DFT results

V₂W₅ (112) (space group C2/m, #12), top layer V₂W₅, then V₂W₅ by r2SCAN => E_vac − E_F 4.85 eV
Cr3Si-type GeV₃ by rVV10 => enthalpy of formation -0.27 eV atom⁻¹ [experiment: formation enthalpy = -141.2 kJ/mol, or -0.3659 eV/atom (cubic, 298 K)]
BrCl₅Sn₃ (space group C2/m, #12) by r2SCAN+rVV10 => calculated energy gap 2.38 eV
Si₃Y₂Zn₂ (space group Cmcm, #63) by r2SCAN => Y 4d partial density of states at the Fermi level per eV per Y atom 0.28, Zn 3d partial density of states at the Fermi level per eV per Zn atom 0.006, Si 3p partial density of states at the Fermi level per eV per Si atom 0.084
C₁₆H₁₀Br₂F₄N₂ (space group P1̄, #2) by r2SCAN+rVV10 => enthalpy of formation -0.23 eV atom⁻¹
Ba₂C₆CaN₆O₆ (space group R3̄, #148) by r2SCAN => energy above the ground-state hull 0.0 meV atom⁻¹, E_coh 6.03 eV atom⁻¹, crystal density 3.63 g/cm^3
InVO2 (space group C2/m) by r2SCAN+U => G-modulus 65.2 GPa, elastic modulus 169 GPa, lateral contraction ratio ν 0.30, crystal density 6.32 g/cm^3, bulk modulus under hydrostatic loading 135 GPa, universal anisotropic index 1.1
Co₂F₆Na (space group C2/m, #12) by r2SCAN+U => net magnetic moment μ 0.78 μ_B/atom
wolframite InNbO₄ by r2SCAN => c33 295 GPa, c44 69.9 GPa, c66 59.6 GPa
AgAuBi (space group F-43m) by r2SCAN => average partial charge on silver by Bader partitioning 0.12 e, average partial charge on gold by Bader partitioning -0.62 e, average partial charge on bismuth by Bader partitioning 0.49 e
ordered Cd₀.₂Zn₀.₈Te₀.₈Se₀.₂ (space group Imm2, #44), Hf_Cd by the study of a defect (r2SCAN+rVV10, against HSE06's band edges) => ΔE_f of the defect at midgap under optimal growth conditions for its formation 2.23 eV, defect formation energy E_f (most stable site, E_F at mid-gap, growth conditions favoring the defect) 2.23 eV
Cd₄S₆SeZn₃ (space group R3m, #160), neutral V_Cd (site 1 of 4), 42-atom supercell, referenced to the pure elements by LDA (remark: doubtful: it includes the strain energy of another functional's geometry) => formation energy E_f 3.99 eV
Hf4Zr2InBi2 (space group Amm2) by r2SCAN => density of states N(E) averaged over approximately E_F ± 0.2 eV 0.360 states/eV per atom
Cu₄P₁₀Sn (space group R3m, #160) by r2SCAN + SOC (remark: The undoped crystal's own electrons and holes change the coefficient by 10 μV/K or more up to 10¹⁸ per cm³ at 600 K and up to 10¹⁹ at 900 K, and the second set's often at heavier doping and lower temperature too. Those values, of which some even have their sign reversed, hang on the gap, and on giving electrons and holes the same relaxation time. r2SCAN usually makes a gap too narrow. HSE06 gives these bands a gap of 1.04 eV) => intrinsic Seebeck coefficient at 300 K with DOS scattering -836 μV/K, intrinsic Seebeck coefficient at 600 K with DOS scattering -486 μV/K, intrinsic Seebeck coefficient at 900 K with DOS scattering -335 μV/K
AgFeO₄ (space group P1̄, #2) by r2SCAN+U => principal EFG component V_zz at the Ag site 8.17 ×10²¹ V/m², principal EFG component V_zz at the Fe site 5.77 ×10²¹ V/m², η_Q(Fe) 0.47
Ba₂InMoO₆ (space group I4/mmm, #139) by r2SCAN+U => largest local spin moment inside an integration sphere 0.52 μ_B
Cd₂HgS₃ (space group Cmc2₁, #36) by r2SCAN + SOC (remark: The undoped crystal's own electrons and holes change the coefficient by 10 μV/K or more up to 10¹⁸ per cm³ at 900 K, and the second set's often at heavier doping and lower temperature too. Those values hang on the gap, and on giving electrons and holes the same relaxation time. r2SCAN usually makes a gap too narrow. HSE06 gives these bands a gap of 1.60 eV) => Seebeck coefficient S of the undoped material at 600 K -667 μV/K, Seebeck coefficient S of the undoped material at 900 K -430 μV/K
ordered ErP₀.₂₅Sb₀.₇₅ (space group Cmmm, #65) by PET-OMat-S (machine-learned potential) => enthalpy of formation -1.18 eV atom⁻¹
Cu4Mg2V6O21 (space group P1) by r2SCAN+U => average QTAIM atomic volume of Cu 10.8 Å³, average QTAIM atomic volume of Mg 5.0 Å³, average QTAIM atomic volume of V 7.4 Å³, average QTAIM atomic volume of O 16.3 Å³
B₄BaBi₂O₁₀ (space group P2₁/c, #14), Si_B, on the 4e position, fractional coordinates 0.22, 0.58, 0.33 by r2SCAN with HSE06 band edges => (+/0) donor level above the valence band 3.54 eV, (+/0) donor level below the conduction band 1.16 eV
Mn₃O₇Zn (space group R3̄, #148) by r2SCAN+U+rVV10 => NN Mn–O separation 1.85 Å, NN Zn–O separation 1.94 Å
BaGe₂Li (space group Pnma, #62) by r2SCAN + SOC (remark: The undoped crystal's own electrons and holes change the coefficient by 10 μV/K or more up to 10²¹ per cm³ at 300 K, up to 10²¹ at 600 K and up to 10²¹ at 900 K, and the second set's often at heavier doping and lower temperature too. Those values hang on the overlap, and on giving electrons and holes the same relaxation time. r2SCAN can close a real gap. HSE06 gives these bands no gap) => Seebeck tensor component S_cc at 300 K without doping -12 μV/K, Seebeck tensor component S_cc at 600 K without doping -26 μV/K, Seebeck tensor component S_cc at 900 K without doping -27 μV/K
MgNi2As2 (space group Fmmm) by PBEsol+DMFT => largest paramagnetic-state d-shell local moment at long times 0.047 μ_B, max. d-shell μ_inst 0.955 μ_B, m*/m_band 1.214
Pt3RhCu2Al6 (space group I4mm), +1% biaxial strain in the (001) plane by PBEsol (remark: without LO-TO splitting) => top zone-centre optical mode 344 1/cm